Calculated properties

Crystal & Theory & Remark & φBp [eV] \\
\hline
Pt3Be/Al2O3 & r2SCAN with HSE06 band edges & a learned potential made the glass; doubtful & 3.156 \\